Computed values

At the r2SCAN + spin-orbit coupling level, SrIr2B2 (Fddd) (remark: The undoped crystal's own electrons and holes change the coefficient by 10 μV/K or more up to 10²¹ per cm³ at 300 K, up to 10²¹ at 600 K and up to 10²¹ at 900 K, and the second set's often at heavier doping and lower temperature too. Those values hang on the overlap, and on giving electrons and holes the same relaxation time. r2SCAN can close a real gap. HSE06 gives these bands no gap) shows a undoped Seebeck coefficient (c, 300 K) of 53 μV/K, a undoped Seebeck coefficient (c, 600 K) of 89 μV/K and a undoped Seebeck coefficient (c, 900 K) of 102 μV/K. According to r2SCAN + spin-orbit coupling, NdZnPO (R-3m) has a undoped Seebeck coefficient (900 K) of 96 μV/K. At the r2SCAN + spin-orbit coupling level, SrZrSe3 (Pnma) (remark: The undoped crystal's own electrons and holes change the coefficient by 10 μV/K or more up to 10¹⁸ per cm³ at 600 K and up to 10¹⁹ at 900 K, and the second set's often at heavier doping and lower temperature too. Those values hang on the gap, and on giving electrons and holes the same relaxation time. r2SCAN usually makes a gap too narrow. HSE06 gives these bands a gap of 0.69 eV) shows a undoped Seebeck coefficient (300 K) of 88 μV/K, a undoped Seebeck coefficient (600 K) of 28 μV/K and a undoped Seebeck coefficient (900 K) of 8 μV/K. At the r2SCAN + spin-orbit coupling level, PdGeS (Pca2_1) (remark: The undoped crystal's own electrons and holes change the coefficient by 10 μV/K or more up to 10¹⁸ per cm³ at 300 K, up to 10¹⁹ at 600 K and up to 10²⁰ at 900 K, and the second set's often at heavier doping and lower temperature too. Those values, of which some even have their sign reversed, hang on the gap, and on giving electrons and holes the same relaxation time. r2SCAN usually makes a gap too narrow. HSE06 gives these bands a gap of 0.46 eV) shows a undoped Seebeck coefficient (300 K) of -220 μV/K, a undoped Seebeck coefficient (600 K) of -128 μV/K and a undoped Seebeck coefficient (900 K) of -93 μV/K.